Calculated properties

Formula & Space group & Theory & Result \\
\hline
trigonal CaEuO$_{2}$H$_{2}$Cl$_{2}$ & P3m1 & r²SCAN & basal-plane hole effective mass 14 m0 \\
monoclinic EuLiP$_{4}$O$_{12}$ & C2/c & r²SCAN & m$_{h}$ at 4° to [001] 21 m0; m$_{h}$* (∥ b) 43 m0 \\
monoclinic C$_{14}$H$_{20}$O$_{8}$ & C2 & r2SCAN+rVV10 & m$_{h}$ at 2° to the (001) plane normal 3.3 m0; hole effective mass m$_{h}$* at 2° from [100] 24 m0; m$_{h}$* (∥ b) 37 m0 \\
C30H24N4 & P-1 & r2SCAN+rVV10 & hole effective mass m$_{h}$* at 5° from [100] 0.89 m0; m$_{h}$* (∥ b) 9.6 m0 \\
monoclinic C$_{17}$H$_{16}$O$_{3}$ & P2$_{1}$ & r2SCAN+rVV10 & m$_{h}$ at 10° to the (001) plane normal 13 m0; m$_{h}$* (∥ b) 20 m0 \\
rhombohedral AcBr$_{2}$F & R3m & r2SCAN+rVV10 & basal-plane hole effective mass 2.4 m0; c-axis hole effective mass 0.54 m0 \\
C16H12N2 & P21/c & r2SCAN+rVV10 & a-axis hole effective mass 2.8 m0; effective hole mass along the ab-plane normal 11 m0; m$_{h}$* (∥ b) 36 m0 \\
zircon-type LaPO$_{4}$ & - & r²SCAN & basal-plane hole effective mass 2.9 m0; c-axis hole effective mass 7.6 m0 \\
orthorhombic BaAgRb$_{2}$Cl$_{5}$ & Cmc2$_{1}$ & r2SCAN+rVV10 & a-axis hole effective mass 1.8 m0; c-axis hole effective mass 9.1 m0 \\
rhombohedral PbRbCl$_{3}$ & R$\bar{3}$ & r2SCAN+rVV10 & basal-plane hole effective mass 6.1 m0; c-axis hole effective mass 4.8 m0 \\
orthorhombic ScYSe$_{3}$ & Pnma & r²SCAN & m$_{h}$* (∥ b) 0.24 m0; c-axis hole effective mass 1.1 m0; a-axis hole effective mass 1.7 m0 \\
orthorhombic CdBaS$_{2}$ & Pnma & r2SCAN+rVV10 & a-axis hole effective mass 0.38 m0; c-axis hole effective mass 4.4 m0; m$_{h}$* (∥ b) 4.7 m0 \\
hexagonal Mo$_{3}$WS$_{8}$ & P$\bar{6}$m2 & r2SCAN+rVV10 & basal-plane hole effective mass 0.69 m0; c-axis hole effective mass 2.6 m0 \\
monoclinic K$_{5}$RbCl$_{6}$ & C2/m & r2SCAN+rVV10 & m$_{h}$* (∥ b) 3.6 m0; effective mass of holes in the [101] direction 3.7 m0; effective mass of holes in the [10$\bar{1}$] direction 3.9 m0 \\
orthorhombic AgCeKS$_{3}$ & Cmcm & r2SCAN+rVV10 & a-axis hole effective mass 1.3 m0; c-axis hole effective mass 2.7 m0; m$_{h}$* (∥ b) 6.5 m0 \\
orthorhombic TlNaK$_{2}$P$_{2}$ & Ibam & r2SCAN+rVV10 & a-axis hole effective mass 0.56 m0; c-axis hole effective mass 1.0 m0; m$_{h}$* (∥ b) 48 m0 \\